Computed values

[DFT-r2SCAN] chalcopyrite BeSnAs2 in I-42d: vibrational free energy (50 K) = 44 meV/atom, vibrational free energy (100 K) = 40 meV/atom, vibrational free energy (200 K) = 25 meV/atom, vibrational free energy (298 K) = -1 meV/atom, vibrational free energy (600 K) = -119 meV/atom, vibrational free energy (1000 K) = -333 meV/atom
[DFT-r2SCAN] BaFe2As2 in I4/mmm, #139: vibrational free energy (50 K) = 28 meV/atom, vibrational free energy (100 K) = 23 meV/atom, vibrational free energy (200 K) = 2 meV/atom, vibrational free energy (298 K) = -31 meV/atom, vibrational free energy (600 K) = -174 meV/atom, vibrational free energy (1000 K) = -423 meV/atom
[DFT-r2SCAN] RbFe2S3 in Cmcm, #63: vibrational free energy (50 K) = 36 meV/atom, vibrational free energy (100 K) = 31 meV/atom, vibrational free energy (200 K) = 11 meV/atom, vibrational free energy (298 K) = -19 meV/atom, vibrational free energy (600 K) = -153 meV/atom, vibrational free energy (1000 K) = -389 meV/atom
[DFT-r2SCAN] LuGaO3 in P63cm, #185: vibrational free energy (50 K) = 64 meV/atom, vibrational free energy (100 K) = 63 meV/atom, vibrational free energy (200 K) = 54 meV/atom, vibrational free energy (298 K) = 38 meV/atom, vibrational free energy (600 K) = -49 meV/atom, vibrational free energy (1000 K) = -219 meV/atom
[DFT-r2SCAN] M-type GdTaO4 in C2/c, #15: vibrational free energy (50 K) = 66 meV/atom, vibrational free energy (100 K) = 64 meV/atom, vibrational free energy (200 K) = 54 meV/atom, vibrational free energy (298 K) = 36 meV/atom, vibrational free energy (600 K) = -54 meV/atom, vibrational free energy (1000 K) = -228 meV/atom
[DFT-r2SCAN] InGa2N3 in Cc, #9: vibrational free energy (50 K) = 72 meV/atom, vibrational free energy (100 K) = 71 meV/atom, vibrational free energy (200 K) = 62 meV/atom, vibrational free energy (298 K) = 47 meV/atom, vibrational free energy (600 K) = -34 meV/atom, vibrational free energy (1000 K) = -197 meV/atom
[DFT-r2SCAN] MgS in R3m: vibrational free energy (50 K) = 46 meV/atom, vibrational free energy (100 K) = 44 meV/atom, vibrational free energy (200 K) = 31 meV/atom, vibrational free energy (298 K) = 10 meV/atom, vibrational free energy (600 K) = -97 meV/atom, vibrational free energy (1000 K) = -296 meV/atom
[DFT-r2SCAN] SrGeTeO6 in P312, #149: vibrational free energy (50 K) = 73 meV/atom, vibrational free energy (100 K) = 72 meV/atom, vibrational free energy (200 K) = 64 meV/atom, vibrational free energy (298 K) = 48 meV/atom, vibrational free energy (600 K) = -33 meV/atom, vibrational free energy (1000 K) = -194 meV/atom